Simulation summary

Crystal  Space group  Theory  Result
Cd4MgHgSe4Te2  Pmm2  DFT-PBEsol  volume of the unit cell 358.7 Å³; number of formula units Z 1; volume per atom 29.89 Å³
Rb2SrPuBr8  P-1  r²SCAN+U  volume of the unit cell (12 atoms) 469.6 Å³; volume per atom 39.13 Å³
Ni5Pd  P4/mmm  BLYP  volume of the unit cell 73.72 Å³; number of formula units Z 1
Mn2NiRh5  Pbam  DFT-r2SCAN  volume of the unit cell (Z = 2) 213.1 Å³; volume per atom 13.32 Å³
Ta3Sb  Pm-3n  SevenNet-l3i5 (machine-learned potential)  volume of the unit cell 149.1 Å³; number of formula units Z 2
RhAgIr6  P4/mmm  HSE12s  volume of the unit cell 113.2 Å³; number of atoms in the cell 8
InAl2GaO6  Cm  SevenNet-0 (machine-learned potential)  volume of the unit cell (20 atoms) 226.2 Å³; volume per atom 11.31 Å³
PbTiO3  R-3c  DFT-PBEsol  volume of the unit cell (hexagonal axes) 362.0 Å³; number of atoms in the cell 30
Cd2Be2S3Se  Amm2  DFT-PBEsol  volume of the unit cell 313.7 Å³; number of atoms in the cell 16; volume per atom 19.61 Å³
Sc3S4  Pm-3m  r²SCAN+rVV10  volume of the unit cell (Z = 1) 136.0 Å³
Hf2Ti2NbN5  R3m  PET-OMat-S (machine-learned potential)  volume of the unit cell (hexagonal axes, Z = 3) 321.9 Å³
Ir4NiCu3  P2  MACE-MPA-0 (machine-learned potential)  volume of the unit cell 105.8 Å³; number of formula units Z 1